DFT (LDA) predicts that the (0001) surface of ilmenite NiTiO3 [R-3] (13.6 Å film) has a net moment of 0.38 μB per atom.
r2SCAN+rVV10 predicts that WO2Br2 [Fmm2, #42] has a net moment of 0.00 μB per atom.
r2SCAN+U predicts that Cs2NbVBr6 [P-3m1, #164] has a net moment of 0.00 μB per atom.
DFT-r2SCAN predicts that HfMnSb [Pnma, #62] has a net moment of 0.00 μB per atom.
DFT-r2SCAN predicts that Ba2PtH4 [I4/mmm, #139] has a net moment of 0.00 μB per atom.
r2SCAN+rVV10 predicts that TiMnIr2 [Fm-3m, #225] has a net moment of 1.23 μB per atom.
r2SCAN+rVV10 predicts that CaSnSb2Br4 [P2_1/m, #11] has a net moment of 0.00 μB per atom.
DFT-r2SCAN predicts that zircon-type YAsO4 [I4_1/amd, #141] has a net moment of 0.00 μB per atom.
r2SCAN+U gives K2Ti4F13 [Fmmm, #69] (remark: the magnetic order is undecided) a net moment of 0.00 μB per atom.
r2SCAN+rVV10 gives NH4Na2I3 [I-42m, #121] a net moment of 0.00 μB per atom.
DFT-HSE06 gives GaAsO4 [Cmcm] a net moment of 0.00 μB per atom.
r2SCAN+rVV10 predicts that NaSH [Cmc2_1, #36] has a net moment of 0.00 μB per atom.
DFT-r2SCAN predicts that AlF3 [Imma, #74] has a net moment of 0.00 μB per atom.
r2SCAN+U predicts that Co2(PO4)(OH) [Pnnm, #58] has a net moment of 0.00 μB per atom.
DFT-PBEsol predicts that TiReTc [Cmcm, #63] has a net moment of 0.00 μB per atom.
r2SCAN+rVV10 predicts that S3O8 [Cm, #8] has a net moment of 0.00 μB per atom.